First-principles data

According to PBE, NiReP (P-62m) has a unit cell volume of 108.8 Å³ and a number of formula units Z of 3.
According to r2SCAN, Sn2Ca3N2 (I4/mmm) has a unit cell volume (Z = 2) of 280.1 Å³.
According to rev-vdW-DF2, Al4Pd2Ir (Cmmm) has a cell volume V (14 atoms) of 215.1 Å³ and a volume per atom of 15.36 Å³.
According to r2SCAN, BaN2 (C2/c) has a conventional cell volume of 221.8 Å³ and a number of formula units Z of 4.
At the PBEsol level, GaIn2P3 (C2/m) shows a conventional cell volume of 475.6 Å³ and a number of atoms in the cell of 24.
According to r2SCAN, In3P2As (I-4m2) has a unit-cell volume of 319.7 Å³, a number of formula units Z of 2 and a volume per atom of 26.64 Å³.
At the r2SCAN level, Be2Os3Hf3Si (P-62m) shows a unit-cell volume of 132.0 Å³ and a number of formula units Z of 1.
At the HSEsol level, ZnAuPd (Cm) shows a unit cell volume of 179.2 Å³ and a number of atoms in the cell of 12.
At the PET-OMat-S (machine-learned potential) level, Hf2Ti3C2N3 (R3m) shows a unit cell volume (hexagonal axes) of 323.4 Å³, a number of atoms in the cell of 30 and a volume per atom of 10.78 Å³.
At the LDA level, 1T-Sc2CCl2 shows a conventional cell volume (5 atoms) of 84.51 Å³ and a volume per atom of 16.90 Å³.
According to Stillinger-Weber (force field), ordered CdS0.2Te0.8 (I-4) has a unit-cell volume of 639.1 Å³ and a number of atoms in the cell of 20.
According to PBEsol, CaMgAsI (Pmm2) has a conventional cell volume (Z = 1) of 143.0 Å³.